As1 Ca1 Mg2 P1 in P3m1, trigonal / r2SCAN meta-GGA / magnetic moment 0.00 μB/formula unit
Mn2 Ta1 in P63/mmc, hexagonal / DFT (PBEsol) (remark: doubtful) / net magnetic moment 0.22 μB/formula unit
γ-MnO2 in C2/m / HISS (remark: not the ground state) / magnetic moment per formula unit 3.0 μB
Mn1 O4 Rh1 in P-421m, tetragonal / r²SCAN+U / total magnetic moment 0.00 μB/formula unit
Ba1 Ca1 O4 Ru1 in I4mm, tetragonal / DFT (PBE) (remark: another spin order may be lower) / M_tot per f.u. 1.00 Bohr magnetons
B6 In1 Nb2 Sn1 Ti2 in P3m1, trigonal / r2SCAN meta-GGA / total spin moment 0.00 μB/formula unit
Bi2 O12 Te3 in C2/c, monoclinic / r2SCAN meta-GGA / total magnetic moment 0.00 μB/formula unit
B1 H6 Sc1 in P-3, trigonal / DFT (PBE) / M_tot per f.u. 0.00 Bohr magnetons